Computed values

Calculations on YScF₆ in #11 with r²SCAN yield a volume of the unit cell (Z = 4) of 367.4 Å³ and a volume per atom of 11.48 Å³.
Calculations on Fr2AgYBr2Cl4 in I4/mmm with optB86b-vdW yield a cell volume V (20 atoms) of 640.9 Å³.
With GGA-PBEsol, we obtain for MoTi2Al6 in C222 a unit cell volume of 287.3 Å³, a number of atoms in the cell of 18 and a volume per atom of 15.96 Å³.
Calculations on TaNb₂Co₈Ni in #25 with MACE-MPA-0 (machine-learned potential) yield a cell volume (Z = 1) of 146.3 Å³.